WCo2Si (No. 225) was studied in SevenNet-l3i5 (machine-learned potential), where its volume of the unit cell (Z = 4) equals 195.0 Å³.
CoCl (F-43m) was studied in r2SCAN+rVV10, where its unit-cell volume equals 149.9 Å³, its number of atoms in the cell equals 8 and its volume per atom equals 18.74 Å³.
Cr3SbSe6 (No. 148) was studied in r2SCAN+rVV10, where its unit cell volume (hexagonal axes) equals 694.8 Å³ and its number of formula units Z equals 3.
K2RhF6 (P-3m1) was studied in SevenNet-0 (machine-learned potential), where its cell volume V (Z = 1) equals 140.4 Å³ and its volume per atom equals 15.60 Å³.
Within DFT-r2SCAN, AgNi(SeO4)2 (No. 2) is found to have a conventional cell volume (12 atoms) of 156.5 Å³ and a volume per atom of 13.04 Å³.
1T-PtTe2 was studied in r2SCAN+rVV10, where its volume of the unit cell equals 74.97 Å³ and its number of atoms in the cell equals 3.
LuScAl2O6 (No. 121) was studied in MACE-MPA-0 (machine-learned potential), where its cell volume equals 194.7 Å³ and its number of formula units Z equals 2.
Within DFT-r2SCAN, La4Ga2Pb3Ge3 (No. 5) is found to have a volume of the conventional unit cell of 661.6 Å³, a number of formula units Z of 2 and a volume per atom of 27.57 Å³.
Within PET-OMat-S (machine-learned potential), TiHfRu2N2 (No. 99) is found to have a volume of the conventional unit cell of 77.05 Å³ and a number of formula units Z of 1.
RbKBaSrI6 (R3) was studied in MS-PBEl, where its volume of the unit cell (hexagonal axes, 30 atoms) equals 1661 Å³.
NaMnF4 (No. 14) was studied in r2SCAN+U, where its unit cell volume (12 atoms) equals 154.1 Å³ and its volume per atom equals 12.84 Å³.
Within DFT-PBEsol, scheelite-type SrMoO4 (I41/a) is found to have a conventional cell volume (24 atoms) of 345.9 Å³.
Hg4SO4 (No. 21) was studied in DFT-r2SCAN, where its unit-cell volume (18 atoms) equals 391.3 Å³.
Within PET-MAD-S 1.6 (machine-learned potential), Ag8SbP2 (No. 12) is found to have a cell volume (22 atoms) of 422.9 Å³ and a volume per atom of 19.22 Å³.
Within DFT-r2SCAN, Ag5Ga4 (No. 139) is found to have a unit-cell volume of 311.6 Å³ and a number of atoms in the cell of 18.
Within DFT-r2SCAN, MgAg3Al (P4/mmm) is found to have a conventional cell volume of 170.4 Å³, a number of formula units Z of 2 and a volume per atom of 17.04 Å³.